Simulation summary

[r2SCAN+U] Mg2FeSbO6 [R3, rhombohedral]: one-dimensional r.m.s. amplitude of vibration of magnesium atoms at 0 K = 0.049 Å, one-dimensional r.m.s. amplitude of vibration of iron atoms at 0 K = 0.038 Å, one-dimensional r.m.s. amplitude of vibration of antimony atoms at 0 K = 0.028 Å, one-dimensional r.m.s. amplitude of vibration of oxygen atoms at 0 K = 0.052 Å
[optB88-vdW] Lu3FeSb [Pm-3m, cubic] (remark: without LO-TO splitting): highest Γ-point phonon frequency = 163 cm-1
[HSE06] WMoPt4 [P4/mmm, tetragonal], +2.4% strain applied along the [001] axis (remark: without LO-TO splitting): highest Γ-point phonon frequency = 237 cm-1
[r2SCAN+rVV10] BeHI [Cmc21]: mean Bader effective charge QB of Be = 1.65 e, mean Bader effective charge QB of H = -0.88 e, mean Bader effective charge QB of I = -0.77 e
[HSE06] KZnPS4 [P21/m, monoclinic]: computed bandgap = 3.17 eV
[r2SCAN] Ba4Pt3Zn [Pmm2, orthorhombic]: imaginary part of the interband dielectric function at 0.5 eV = 21, imaginary part of the interband dielectric function at 0.75 eV = 17, imaginary part of the interband dielectric function at 1 eV = 12, imaginary part of the interband dielectric function at 1.25 eV = 13, imaginary part of the interband dielectric function at 1.5 eV = 14, imaginary part of the interband dielectric function at 2 eV = 13
[r2SCAN] Ta22TlGa5SnC16 [P3m1, trigonal]: D_calc = 13.50 g/cm^3, E_compound − E_competing phases = 25 meV per atom, cohesive energy per atom = 7.64 eV/atom, electronic DOS g(EF) = 0.26 per eV per atom
[r2SCAN] Na4TlCe3S8 [R-3m, rhombohedral]: Ce-projected spin moment magnitude from a calculation with spin-orbit coupling = 0.74 μB, total spin magnetic moment with spin-orbit coupling = 0.71 μB per formula unit